PBEsol gives Ca6STeSe4 (space group C2/m) a cell volume (24 atoms) of 619.5 Å³.
MACE-MPA-0 (machine-learned potential) predicts that SnZnO2 (space group P-4m2) (remark: doubtful: it relaxed to a cell whose proportions differ from the given one's by over 8%) has a volume of the conventional unit cell (4 atoms) of 62.01 Å³ and a volume per atom of 15.50 Å³.
PET-OMAD-S (machine-learned potential) predicts that Hf1 Zr3 (space group P63/mmc) has a unit cell volume of 178.2 Å³ and a number of formula units Z of 2.
r2SCAN predicts that CdZnTe2 (space group P-4m2) has a cell volume of 127.1 Å³ and a number of formula units Z of 1.
r2SCAN predicts that GaAlI2Cl2 (space group Fmm2) has a unit-cell volume of 877.0 Å³, a number of atoms in the cell of 24 and a volume per atom of 36.54 Å³.
r2SCAN+U gives F4 Sr1 V1 (space group Cmc21) a unit cell volume of 343.0 Å³ and a number of formula units Z of 4.
r2SCAN+SOC predicts that IrPdGe2 (space group Pmn21) has a volume of the unit cell of 126.3 Å³ and a number of atoms in the cell of 8.
PBEsol gives Mn4FePt3 (space group Pmmm) a volume of the conventional unit cell of 108.5 Å³, a number of atoms in the cell of 8 and a volume per atom of 13.56 Å³.
PBEsol predicts that Mn1 O4 Ta1 (space group P2/c) has a volume of the unit cell of 129.0 Å³, a number of atoms in the cell of 12 and a volume per atom of 10.75 Å³.
SevenNet-0 (machine-learned potential) predicts that As2 Ga3 Sb1 (space group Imm2) has a unit cell volume of 307.6 Å³ and a number of atoms in the cell of 12.
PBEsol predicts that Ga1 Mg2 Zn1 (space group Fm-3m) has a conventional cell volume of 286.4 Å³ and a number of atoms in the cell of 16.
r2SCAN gives Li3 Mn1 Sb2 (space group P42/nmc) a volume of the conventional unit cell (12 atoms) of 250.6 Å³ and a volume per atom of 20.88 Å³.